antifluorite Na2Se (Fm-3m) by GW (G₀W₀@PBE) => computed band gap 3.6 eV
Cs2AgAuCl6 (P21) by r2SCAN+rVV10 => ΔE$_f$ -1.3 eV atom⁻¹
MgCN$_2$ (magnesium carbodiimide) (R$\bar{3}$m) by r2SCAN => static dielectric constant κ 8
TlTaBr5Cl3 (P1) by r2SCAN+rVV10 => static dielectric constant κ 27
Sn$_3$SeS$_2$ (P2$_1$/c) by r2SCAN => ε$_∞$ 11.82, min ω$_{opt}$(Γ) 36 1/cm, highest zone-centre vibrational frequency including the LO shift 278 1/cm
beta-caesium chromium triiodide by PBE => crystallographic density D$_x$ 4.45 g cm⁻³, cohesive energy 2.57 eV atom⁻¹
NaCl-type calcium monosulfide, -1.2% uniaxial strain along [001] by GW (G₀W₀@PBE) => computed band gap 4.0 eV; vs experiment: unstrained CaS (Fm-3m): band gap = 4.41 eV
TlSbO$_3$ (P$\bar{3}$1m) by r2SCAN+rVV10 => net spin moment 0.0 μB per atom